First-principles data

r²SCAN run on Mn2Ge [P63/mmc] finished: compliances at 0 K (S11 + S12) = 4.10 1/TPa, compliances at 0 K (S13) = -0.40 1/TPa, compliances at 0 K (S33) = 5.61 1/TPa
r²SCAN+rVV10 run on 3R-molybdenum diselenide finished: compliances at 0 K (S11 + S12) = 4.51 1/TPa, compliances at 0 K (S13) = -1.46 1/TPa, compliances at 0 K (S33) = 24.7 1/TPa
r²SCAN run on pseudobrookite-type magnesium dititanate finished: compliances at 0 K (S11) = 4.47 1/TPa, compliances at 0 K (S22) = 4.77 1/TPa, compliances at 0 K (S33) = 4.58 1/TPa, compliances at 0 K (S12) = -1.99 1/TPa, compliances at 0 K (S13) = -1.17 1/TPa, compliances at 0 K (S23) = -0.82 1/TPa
r²SCAN run on Ruddlesden-Popper strontium orthotitanate [I4/mmm] finished: compliances at 0 K (S11 + S12) = 3.72 1/TPa, compliances at 0 K (S13) = -1.26 1/TPa, compliances at 0 K (S33) = 5.02 1/TPa
r²SCAN+rVV10 run on α-germanium telluride finished: compliances at 0 K (S11 + S12) = 10.2 1/TPa, compliances at 0 K (S13) = -5.10 1/TPa, compliances at 0 K (S33) = 29.8 1/TPa
r²SCAN run on Ta3SiC [Cmcm] finished: compliances at 0 K (S11) = 3.87 1/TPa, compliances at 0 K (S22) = 4.34 1/TPa, compliances at 0 K (S33) = 2.63 1/TPa, compliances at 0 K (S12) = -1.80 1/TPa, compliances at 0 K (S13) = -0.80 1/TPa, compliances at 0 K (S23) = -0.82 1/TPa
r²SCAN+rVV10 run on chalcopyrite cadmium tin phosphide finished: compliances at 0 K (S11 + S12) = 12.2 1/TPa, compliances at 0 K (S13) = -7.21 1/TPa, compliances at 0 K (S33) = 19.5 1/TPa